DFT results

Formula, Space group, Functional, Result
tetragonal yttrium oxyselenide, I4/mmm, PBEsol, cell volume V (Z = 2) 171.6 Å³
monoclinic InBiS₂, Cm, rVV10, cell volume V 222.1 Å³; number of atoms in the cell 8
TbFe4Ni6Si2, P4/nmm, PBE, cell volume V (Z = 2) 320.3 Å³; volume per atom 12.32 Å³
RbC8, Fddd, HSE06+D3, cell volume V (Z = 8) 928.1 Å³
cubic Y₆AlGaN₂, Fm3̄m, r²SCAN, cell volume V 859.0 Å³; number of atoms in the cell 40
orthorhombic K₂AuCuO₄, Amm2, PBEsol, cell volume V (Z = 2) 293.8 Å³; volume per atom 18.36 Å³
tetragonal MoPt₃, P4/mmm, PBEsol, cell volume V (Z = 1) 59.76 Å³
tetragonal MnAl₃N₄, P4̄m2, r²SCAN, cell volume V (Z = 1) 85.60 Å³